Computed values

## a-La<sub>18.18</sub>Si<sub>18.18</sub>O<sub>63.64</sub> (at.%), boron substituting for silicon, site average
HSE06 hybrid DFT results
remark: this method missed its lab check; a learned potential made the glass
unrelaxed charge transition level from E<sub>VBM</sub>, 0 → -1 in the 0 geometry: 3.04 eV
E<sub>CBM</sub> − ε<sub>vert</sub>(0→-1): 2.80 eV

## ytterbium rhodium germanide Yb<sub>3</sub>Rh<sub>4</sub>Ge<sub>13</sub> in #223
r2SCAN meta-GGA results
Rh-site V<sub>zz</sub>: 3.25 ×10²¹ V/m²
η<sub>Q</sub>(Rh): 0.00

## HfFe5 in F-43m
r2SCAN meta-GGA results
bulk elastic modulus: 166 GPa

## intermetallic LaGa<sub>2</sub>Al<sub>2</sub> in #139
r2SCAN meta-GGA results
√⟨u²⟩ per Cartesian component for La at 0 K: 0.037 Å
√⟨u²⟩ per Cartesian component for Ga at 0 K: 0.044 Å
√⟨u²⟩ per Cartesian component for Al at 0 K: 0.056 Å

## intermetallic Fe<sub>3</sub>Ir<sub>5</sub> in #65
r2SCAN meta-GGA results
mean Bader effective charge Q<sub>B</sub> of Fe: 0.82 e
mean Bader effective charge Q<sub>B</sub> of Ir: -0.49 e

## Rb2Pb(SeO4)2 in R-3m
r2SCAN meta-GGA results
E_above_hull: 0.0 meV atom⁻¹
crystal binding energy relative to isolated atoms: 3.80 eV/atom
density: 5.20 g/cm3
formation energy with SOC: -1.301 eV/atom

## intermetallic Dy<sub>3</sub>Ni<sub>6</sub>Al<sub>2</sub> in #229
r2SCAN meta-GGA results
intensity reflection coefficient at 450 nm: 52 %
intensity reflection coefficient at 550 nm: 65 %
intensity reflection coefficient at 633 nm: 70 %
intensity reflection coefficient at 650 nm: 68 %

## La<sub>2</sub>MgO<sub>2</sub>Se<sub>2</sub> in #115, for T = 600 K
r2SCAN meta-GGA results
lattice thermal conductivity (κ<sub>l</sub>) along [100]: 4.4 W/m·K
phonon thermal conductivity along b: 4.4 W/m·K
lattice part of the thermal conductivity along c: 1.3 W/m·K

## Ir3Si5 in P21/c, Ru on Ir's site
the study of a defect (r²SCAN, against HSE06's band edges) results
defect formation energy E<sub>f</sub> (E<sub>F</sub> at midgap, most favorable chemical potentials): -0.10 eV

## La3O2S in P-3m1
DFT (PBEsol) results
mean density of states in a window of roughly ±0.2 eV centred on E<sub>F</sub>: 0.430 states/eV per atom
arithmetic mean of the Voigt and Reuss shear moduli: 59.48 GPa
aggregate Young's modulus Y (VRH): 152.5 GPa
c<sub>11</sub>: 188.1 GPa
c<sub>12</sub>: 73.49 GPa
c<sub>13</sub>: 87.14 GPa

## Cu<sub>2</sub>HgSiTe<sub>2</sub>Se<sub>2</sub> in #42
r²SCAN+rVV10 shifted to the HSE06 gap results
RI at 589 nm (along a): 3.35
refractive index along the b axis at 589 nm: 3.68
c-axis refractive index at 589 nm: 3.62

## intermetallic UHg<sub>2</sub> in #191
DFT (PBEsol) results
computed band gap: 0.00 eV

## lithium yttrium actinium telluride Li<sub>2</sub>YAcTe<sub>4</sub> in #10
r²SCAN+rVV10 results
occupation n_4d per Y atom: 1.8
occupation n_6d per Ac atom: 2.0
occupation n_5f per Ac atom: 0.5
mean energy of the filled actinium 5f states measured from the valence band edge: -2.40 eV
occupation n_5s per Te atom: 1.7
mean energy of the filled tellurium 5s states measured from the valence band edge: -10.14 eV

## FrMnCl3 in P63/mmc
r²SCAN+U+rVV10 results
conduction-band effective mass: 4.40 m0

## Pt3AuO6 in Cmmm
r2SCAN meta-GGA results
net magnetic moment μ: 0.08 μB/atom

## lanthanum aluminum germanide La<sub>3</sub>Al<sub>2</sub>Ge<sub>2</sub> in #12
r2SCAN meta-GGA results
computed band gap: 0.00 eV